Simulation summary

When monoclinic Cu2Ni (C2/m, no. 12) is calculated with optB88-vdW, the unit cell volume (Z = 4) is 137.5 Å³ and the volume per atom is 11.46 Å³.

When monoclinic Cr2F5 (C2/c, no. 15) is calculated with r2SCAN+rVV10, the unit cell volume is 347.5 Å³ and the number of atoms in the cell is 28.

We ran GGA-PBEsol on rhombohedral Al3Li (R-3m, no. 166) and found that its unit cell volume (hexagonal axes, 12 atoms) is 196.0 Å³ and its volume per atom is 16.33 Å³.

When Ga2Se2S (Imm2) is calculated with rev-vdW-DF2, the unit cell volume (Z = 2) is 241.0 Å³.